Simulation summary

| crystal | space group | theory | remark | result |
|---|---|---|---|---|
| IrCo2O4 | Pbca | r2SCAN+U | - | unit cell volume 312.5 Å³; number of atoms in the cell 28 |
| Ir3Fe | Pm-3m | GGA-PBE | not the ground state | unit cell volume (Z = 1) 56.02 Å³; volume per atom 14.01 Å³ |
| CdZn2Se2Te | Cmc2_1 | PET-MAD-S 1.6 (machine-learned potential) | - | unit cell volume 634.5 Å³; number of atoms in the cell 24; volume per atom 26.44 Å³ |
| Na5Al2 | R-3m | optB86b-vdW | - | volume of the unit cell (hexagonal axes, Z = 3) 552.4 Å³ |
| Sr3GaN3 | P63/m | HSEsol | - | unit cell volume (14 atoms) 259.8 Å³ |
| Pb3MgS4 | C2/m | GGA-PBEsol | - | cell volume (Z = 2) 379.3 Å³; volume per atom 23.70 Å³ |
| B2 RuSi | - | LDA | - | unit cell volume (2 atoms) 24.33 Å³ |
| HfZrS2Te2 | P-3m1 | LDA | - | conventional cell volume (6 atoms) 144.2 Å³ |
| Ga3In2P5 | R3m | GFN1-xTB (tight binding) | - | unit cell volume (hexagonal axes) 711.1 Å³; number of formula units Z 3 |
| zinc-blende BP | F-43m | PBE+D3 | - | unit-cell volume (8 atoms) 94.58 Å³; volume per atom 11.82 Å³ |
| SrCuSi | P63/mmc | HISS | - | unit-cell volume 137.4 Å³; number of atoms in the cell 6 |
| α-Zr | - | GGA-PBEsol | - | unit-cell volume (2 atoms) 44.92 Å³ |